[r2SCAN] IrCu3 [C2/m]: unit cell volume = 99.03 Å³, number of atoms in the cell = 8
[PET-OMat-S (machine-learned potential)] TiTaN2 [Pmmn]: conventional cell volume = 81.30 Å³, number of atoms in the cell = 8, volume per atom = 10.16 Å³
[r2SCAN] ZrRu2O5 [Pmn21]: conventional cell volume (80 atoms) = 932.0 Å³
[r2SCAN] Li3 Zn2 [R-3m, #166]: unit cell volume (hexagonal axes) = 222.0 Å³, number of formula units Z = 3, volume per atom = 14.80 Å³
[PBEsol] hexagonal ZnS: cell volume = 77.00 Å³, number of atoms in the cell = 4
[r2SCAN] In4 La4 Y3 [Immm, #71]: cell volume V = 689.3 Å³, number of atoms in the cell = 22
[PET-OMat-S (machine-learned potential)] Al3 N4 Sc1 [Cm, #8]: cell volume = 185.3 Å³, number of formula units Z = 2
[PBEsol] alpha-Co [P63/mmc, #194]: unit-cell volume = 20.75 Å³, number of atoms in the cell = 2, volume per atom = 10.38 Å³
[r2SCAN] BeP2O6 [I-42m]: volume of the conventional unit cell (36 atoms) = 554.4 Å³
[r2SCAN] Lu1 Rb1 S2 [P63/mmc, #194]: volume of the unit cell = 209.2 Å³, number of atoms in the cell = 8
[r²SCAN+rVV10] NO2F [Aea2]: cell volume = 242.6 Å³, number of atoms in the cell = 16
[r2SCAN] CrRh2Ni9 [P4/mmm] (remark: doubtful): cell volume V (12 atoms) = 137.0 Å³
[r2SCAN] Ca4 Cu2 O3 S3 [C2, #5]: volume of the unit cell (24 atoms) = 408.0 Å³
[LAK] Ag1 In1 Mg2 Se4 [I-42m, #121]: cell volume V (16 atoms) = 449.5 Å³
[r2SCAN] Li2 Na2 S4 Zr1 [C2/m, #12]: unit cell volume (18 atoms) = 375.7 Å³, volume per atom = 20.87 Å³
[r2SCAN] Ti2Pd2Au2InAl [P-4m2]: conventional cell volume = 131.6 Å³, number of formula units Z = 1
[PET-OMat-S (machine-learned potential)] Bi2 Ge1 Se1 Te3 [Imm2, #44]: unit-cell volume (14 atoms) = 494.6 Å³
[r²SCAN+rVV10] YCl [R-3m]: unit cell volume (hexagonal axes, 12 atoms) = 335.4 Å³, volume per atom = 27.95 Å³
[r²SCAN+rVV10] Ba4 Mo2 O7 S1 [C2/m, #12]: cell volume V (Z = 2) = 466.0 Å³, volume per atom = 16.64 Å³
[PET-OMat-S (machine-learned potential)] Ag1 Mg4 Pd2 Pt1 [R-3m, #166]: unit-cell volume (hexagonal axes, 24 atoms) = 400.1 Å³, volume per atom = 16.67 Å³
[MACE-MPA-0 (machine-learned potential)] Al3 Co1 Ni1 Pt1 [C2/m, #12]: cell volume V = 308.2 Å³, number of atoms in the cell = 24
[PBEsol] Hf1 S9 Sn2 Sr3 [Cmmm, #65]: unit cell volume (30 atoms) = 731.3 Å³
[optB88-vdW] Ag1 Al1 Ga1 Li1 S4 [I-4, #82]: cell volume = 333.9 Å³, number of atoms in the cell = 16, volume per atom = 20.87 Å³
[r²SCAN0] Eu1 Li1 P1 Se4 [Ama2, #40]: unit cell volume (Z = 4) = 737.2 Å³, volume per atom = 26.33 Å³
[rev-vdW-DF2] Te4 Ti3 [R-3m, #166]: volume of the conventional unit cell (hexagonal axes, Z = 3) = 523.1 Å³, volume per atom = 24.91 Å³
[PET-OMat-S+D3(BJ) (machine-learned potential)] As1 In4 P1 Sb2 [Pm, #6]: volume of the conventional unit cell = 246.4 Å³, number of formula units Z = 1
[GFN1-xTB (tight binding)] Pt [Fm-3m, #225]: unit cell volume = 69.12 Å³, number of atoms in the cell = 4
[PBEsol] CsCl-type VRu: unit-cell volume = 26.19 Å³, number of atoms in the cell = 2
[r2SCAN] Ga2 Mo1 O6 [P2/c, #13]: unit cell volume (Z = 8) = 815.8 Å³
[MACE-MPA-0 (machine-learned potential)] Al2 Ga1 In1 O6 [Cm, #8]: cell volume V = 223.2 Å³, number of formula units Z = 2, volume per atom = 11.16 Å³
[BEEF-vdW] Cs2 Hg1 Se8 Sn3 [P212121, #19]: unit cell volume (56 atoms) = 2142 Å³
[MACE-MPA-0 (machine-learned potential)] S3 Se1 Sn4 [Cmmm, #65]: volume of the conventional unit cell = 413.0 Å³, number of formula units Z = 2, volume per atom = 25.81 Å³